Formula, Space group, Case, Functional, Remark, Result
CuBeGaSe3, Cm, holes, r²SCAN + SOC, "The undoped crystal's own electrons and holes change the coefficient by 10 μV/K or more up to 10¹⁸ per cm³ at 900 K, and the second set's often at heavier doping and lower temperature too. Those values hang on the gap, and on giving electrons and holes the same relaxation time. r2SCAN usually makes a gap too narrow. HSE06 gives these bands a gap of 1.78 eV", Seebeck coefficient at 600 K and a carrier concentration of 1e+18 cm⁻³ 640 μV K⁻¹; Seebeck coefficient at 600 K and a carrier concentration of 1e+19 cm⁻³ 442 μV K⁻¹; Seebeck coefficient at 600 K and a carrier concentration of 1e+20 cm⁻³ 244 μV K⁻¹; Seebeck coefficient at 600 K and a carrier concentration of 1e+21 cm⁻³ 67 μV K⁻¹
SrPtPoO6, P312, -, r²SCAN shifted to the HSE06 gap, -, theoretical absorption onset energy minus bandgap 0.42 eV; threshold energy for direct absorption of 10 per micrometer 2.74 eV; α_dir(589 nm) 0.00 per μm; η_max of an ideal 0.5 μm thick solar cell (direct transitions only) 6.8 %